Sn3SeTe2 (11-20) surface (No. 164), 6.5 Å thick / WC (remark: doubtful: it includes the strain energy of another functional's geometry) / surface energy 0.58 J/m2
PdZn5 (10-10) surface (No. 189), 12.2 Å thick / r²SCAN / surface energy 0.99 J/m2
KRh2P2 (100) surface (No. 139), 7.8 Å thick / r2SCAN+D3(BJ)-ATM / surface energy 1.30 J/m2
ScAuAgGa (110) surface (No. 216), 4.6 Å thick / LDA (remark: doubtful: it includes the strain energy of another functional's geometry) / surface energy 1.29 J/m2
KBaScMoO6 (112) surface (No. 131) / r²SCAN / surface energy 1.11 J/m2
Ga5AlN3Sb3 (010) surface (No. 8), 16.7 Å thick / HSE / surface energy 0.24 J/m2
TaAuAl (100) surface (No. 129), 8.5 Å thick / r²SCAN / surface energy 1.97 J/m2
LiSrAlSb2 (P3m1), (01-12) surface / r²SCAN (remark: may be polar) / surface energy 0.51 J/m2